First-principles data

We ran PBEsol+DMFT at 600 K with U = 6.5 eV, paramagnetic on rhombohedral NiRuCl6 (R-3, No. 148) (u: 6.5, double counting: following, kelvin: 600) and found that its paramagnet's largest lasting local moment along one axis by DMFT is 1.80 μB and its largest instantaneous local moment along one axis by DMFT is 2.11 μB.